DFT results

optB86b-vdW gives Hf6PdPt [No. 200] a DOS within ~0.4 eV of E_F of 1.080 states/eV per atom.